Calculated properties

Crystal & Symmetry & experiment & Theory & Remark & Result \\
\hline
InCrVF6 & P312 & - & r2SCAN+U & - & maximum phonon wavenumber 561 cm-1; frequency of the uppermost LO branch as q → 0 555 cm-1; average phonon wavenumber 267 cm-1; Debye temperature from the mean phonon frequency 512 K; widest gap in the phonon density of states 44 cm-1; zero-point energy (ZPE) 49.6 meV atom⁻¹ \\
H3PO4 & P21/c & - & r2SCAN+rVV10 & - & maximum phonon wavenumber 3530 cm-1; frequency of the uppermost LO branch as q → 0 3530 cm-1; average phonon wavenumber 924 cm-1; Debye temperature from the mean phonon frequency 1772 K; widest gap in the phonon density of states 1350 cm-1; zero-point energy (ZPE) 171.8 meV atom⁻¹ \\
LaCuFeO$_4$(O$_2$) & #1 & - & r2SCAN+U & - & maximum phonon wavenumber 1188 cm-1; frequency of the uppermost LO branch as q → 0 1186 cm-1; average phonon wavenumber 337 cm-1; Debye temperature from the mean phonon frequency 646 K; widest gap in the phonon density of states 487 cm-1; zero-point energy (ZPE) 62.6 meV atom⁻¹ \\
Cu2ZnHfS4 & I-42m & - & r2SCAN & - & maximum phonon wavenumber 379 cm-1; frequency of the uppermost LO branch as q → 0 377 cm-1; average phonon wavenumber 196 cm-1; Debye temperature from the mean phonon frequency 376 K; widest gap in the phonon density of states 86 cm-1; zero-point energy (ZPE) 36.4 meV atom⁻¹ \\
C$_2$H$_8$Br$_3$CuNO & #2 & - & r2SCAN+rVV10 & - & maximum phonon wavenumber 3533 cm-1; frequency of the uppermost LO branch as q → 0 3533 cm-1; average phonon wavenumber 1066 cm-1; Debye temperature from the mean phonon frequency 2045 K; widest gap in the phonon density of states 1332 cm-1; zero-point energy (ZPE) 198.3 meV atom⁻¹ \\
herbertsmithite (Cu$_3$Zn(OH)$_6$Cl$_2$) & - & - & r2SCAN & - & maximum phonon wavenumber 3541 cm-1; frequency of the uppermost LO branch as q → 0 3541 cm-1; average phonon wavenumber 762 cm-1; Debye temperature from the mean phonon frequency 1461 K; widest gap in the phonon density of states 2457 cm-1; zero-point energy (ZPE) 141.7 meV atom⁻¹ \\
lithium beryllium silicate & #20 & - & r2SCAN & - & maximum phonon wavenumber 1079 cm-1; frequency of the uppermost LO branch as q → 0 1079 cm-1; average phonon wavenumber 524 cm-1; Debye temperature from the mean phonon frequency 1004 K; widest gap in the phonon density of states 91 cm-1; zero-point energy (ZPE) 97.4 meV atom⁻¹ \\
AgMg2AlSe4 & I-42m & - & r2SCAN+rVV10 & - & maximum phonon wavenumber 386 cm-1; frequency of the uppermost LO branch as q → 0 386 cm-1; average phonon wavenumber 183 cm-1; Debye temperature from the mean phonon frequency 351 K; widest gap in the phonon density of states 63 cm-1; zero-point energy (ZPE) 34.1 meV atom⁻¹ \\
leiteite zinc metaarsenite & - & - & r2SCAN+rVV10 & - & maximum phonon wavenumber 803 cm-1; average phonon wavenumber 347 cm-1; Debye temperature from the mean phonon frequency 667 K; widest gap in the phonon density of states 80 cm-1; zero-point energy (ZPE) 64.6 meV atom⁻¹; constant-volume specific heat (Cv, 298 K) 0.480 J g⁻¹ K⁻¹ \\
Sr2ZnRhO6 & P21/c & - & r2SCAN & may be too low, without LO-TO splitting & maximum phonon wavenumber 713 cm-1 \\
CuMg$_2$AlSe$_4$ & #121 & - & r2SCAN & - & maximum phonon wavenumber 379 cm-1; frequency of the uppermost LO branch as q → 0 379 cm-1; average phonon wavenumber 188 cm-1; Debye temperature from the mean phonon frequency 361 K; widest gap in the phonon density of states 76 cm-1; zero-point energy (ZPE) 35.0 meV atom⁻¹ \\
monostrontium ruthenate & #186 & - & r2SCAN & has imaginary modes; may be too low, without LO-TO splitting & maximum phonon wavenumber 715 cm-1 \\
Ba2SiTe2Se2 & P21/m & - & r2SCAN+rVV10 & - & maximum phonon wavenumber 422 cm-1; frequency of the uppermost LO branch as q → 0 422 cm-1; average phonon wavenumber 135 cm-1; Debye temperature from the mean phonon frequency 259 K; widest gap in the phonon density of states 164 cm-1; zero-point energy (ZPE) 25.1 meV atom⁻¹ \\
CaPtF6 & R-3 & - & r2SCAN & - & maximum phonon wavenumber 648 cm-1; frequency of the uppermost LO branch as q → 0 648 cm-1; average phonon wavenumber 290 cm-1; Debye temperature from the mean phonon frequency 557 K; widest gap in the phonon density of states 218 cm-1; zero-point energy (ZPE) 54.0 meV atom⁻¹ \\
ordered CdTe$_{0.75}$Se$_{0.25}$ & #160 & - & r2SCAN+rVV10 & - & maximum phonon wavenumber 192 cm-1; frequency of the uppermost LO branch as q → 0 192 cm-1; average phonon wavenumber 106 cm-1; Debye temperature from the mean phonon frequency 203 K; widest gap in the phonon density of states 0 cm-1; zero-point energy (ZPE) 19.6 meV atom⁻¹ \\
sternbergite (AgFe2S3) & Cmce & - & r2SCAN & - & maximum phonon wavenumber 396 cm-1; frequency of the uppermost LO branch as q → 0 394 cm-1; average phonon wavenumber 204 cm-1; Debye temperature from the mean phonon frequency 392 K; widest gap in the phonon density of states 32 cm-1; zero-point energy (ZPE) 38.0 meV atom⁻¹ \\
SrSi6 & Cmcm & - & r2SCAN & - & maximum phonon wavenumber 436 cm-1; average phonon wavenumber 254 cm-1; Debye temperature from the mean phonon frequency 486 K; widest gap in the phonon density of states 11 cm-1; zero-point energy (ZPE) 47.2 meV atom⁻¹; constant-volume specific heat (Cv, 298 K) 0.591 J g⁻¹ K⁻¹ \\
CuB2S4O16 & P-1 & - & r2SCAN & - & maximum phonon wavenumber 1415 cm-1; frequency of the uppermost LO branch as q → 0 1413 cm-1; average phonon wavenumber 583 cm-1; Debye temperature from the mean phonon frequency 1118 K; widest gap in the phonon density of states 118 cm-1; zero-point energy (ZPE) 108.4 meV atom⁻¹ \\
zircon-type terbium orthovanadate & - & - & r2SCAN & - & maximum phonon wavenumber 971 cm-1; frequency of the uppermost LO branch as q → 0 968 cm-1; average phonon wavenumber 385 cm-1; Debye temperature from the mean phonon frequency 738 K; widest gap in the phonon density of states 266 cm-1; zero-point energy (ZPE) 71.6 meV atom⁻¹ \\
NASICON-type calcium titanium phosphate & - & - & r2SCAN & - & maximum phonon wavenumber 1239 cm-1; frequency of the uppermost LO branch as q → 0 1239 cm-1; average phonon wavenumber 501 cm-1; Debye temperature from the mean phonon frequency 961 K; widest gap in the phonon density of states 282 cm-1; zero-point energy (ZPE) 93.1 meV atom⁻¹ \\
C3H3F3NNaO3S & Pnma & - & r2SCAN+rVV10 & - & maximum phonon wavenumber 3152 cm-1; average phonon wavenumber 750 cm-1; Debye temperature from the mean phonon frequency 1438 K; widest gap in the phonon density of states 856 cm-1; zero-point energy (ZPE) 139.4 meV atom⁻¹; constant-volume specific heat (Cv, 298 K) 1.00 J g⁻¹ K⁻¹ \\
BaAl$_2$(P$_2$O$_7$)$_2$ & #2 & - & r2SCAN & - & maximum phonon wavenumber 1314 cm-1; frequency of the uppermost LO branch as q → 0 1314 cm-1; average phonon wavenumber 535 cm-1; Debye temperature from the mean phonon frequency 1027 K; widest gap in the phonon density of states 123 cm-1; zero-point energy (ZPE) 99.6 meV atom⁻¹ \\
DyAsSe & Pnma & - & r2SCAN & may be too low, without LO-TO splitting & maximum phonon wavenumber 229 cm-1 \\
Cs7Au5O2 & Immm & - & r2SCAN & - & maximum phonon wavenumber 562 cm-1; average phonon wavenumber 88 cm-1; Debye temperature from the mean phonon frequency 169 K; widest gap in the phonon density of states 218 cm-1; zero-point energy (ZPE) 16.4 meV atom⁻¹; constant-volume specific heat (Cv, 298 K) 0.173 J g⁻¹ K⁻¹ \\
CaFe2As2 & I4/mmm & Debye temperature = 267 K (single crystal, calorimetric, relaxation calorimetry) & r2SCAN & - & maximum phonon wavenumber 286 cm-1; average phonon wavenumber 166 cm-1; Debye temperature from the mean phonon frequency 318 K; widest gap in the phonon density of states 0 cm-1; zero-point energy (ZPE) 30.8 meV atom⁻¹; constant-volume specific heat (Cv, 298 K) 0.389 J g⁻¹ K⁻¹ \\
AuIr$_5$S$_8$ & #216 & - & r2SCAN & - & maximum phonon wavenumber 427 cm-1; average phonon wavenumber 230 cm-1; Debye temperature from the mean phonon frequency 441 K; widest gap in the phonon density of states 47 cm-1; zero-point energy (ZPE) 42.8 meV atom⁻¹; constant-volume specific heat (Cv, 298 K) 0.219 J g⁻¹ K⁻¹ \\
SrAlSiH & #156 & - & r2SCAN & - & maximum phonon wavenumber 1368 cm-1; frequency of the uppermost LO branch as q → 0 1356 cm-1; average phonon wavenumber 415 cm-1; Debye temperature from the mean phonon frequency 797 K; widest gap in the phonon density of states 398 cm-1; zero-point energy (ZPE) 77.2 meV atom⁻¹ \\
MnV$_3$O$_8$ & #8 & - & r2SCAN+U & may be too low, without LO-TO splitting & maximum phonon wavenumber 970 cm-1 \\
alpha-bismuth orthotantalate & - & - & r2SCAN & - & maximum phonon wavenumber 902 cm-1; average phonon wavenumber 330 cm-1; Debye temperature from the mean phonon frequency 633 K; widest gap in the phonon density of states 0 cm-1; zero-point energy (ZPE) 61.3 meV atom⁻¹; constant-volume specific heat (Cv, 298 K) 0.259 J g⁻¹ K⁻¹ \\
CuAlP2Se6 & R3 & - & r2SCAN+rVV10 & - & maximum phonon wavenumber 486 cm-1; average phonon wavenumber 199 cm-1; Debye temperature from the mean phonon frequency 381 K; widest gap in the phonon density of states 53 cm-1; zero-point energy (ZPE) 37.0 meV atom⁻¹; constant-volume specific heat (Cv, 298 K) 0.360 J g⁻¹ K⁻¹ \\
BaNd$_2$O$_4$ & #62 & - & r2SCAN & - & maximum phonon wavenumber 569 cm-1; frequency of the uppermost LO branch as q → 0 569 cm-1; average phonon wavenumber 245 cm-1; Debye temperature from the mean phonon frequency 470 K; widest gap in the phonon density of states 40 cm-1; zero-point energy (ZPE) 45.6 meV atom⁻¹ \\
SrCu3Ru4O12 & Im-3 & - & r2SCAN & may be too low, without LO-TO splitting & maximum phonon wavenumber 615 cm-1 \\